DFT results

crystal  space group  system  functional  volume [Å3/atom]
ditantalum silicide  I4/mcm, No. 140  +1.2% (110) biaxial strain  DFT-HSE06  16